Simulation summary

crystal; space group; method; result
NbSr; No. 63; r2SCAN meta-GGA; "unit cell volume 252.3 Å³; number of formula units Z 4"
LaMg3Si2; P6/mmm; DFT (PBEsol); volume of the conventional unit cell (6 atoms) 128.4 Å³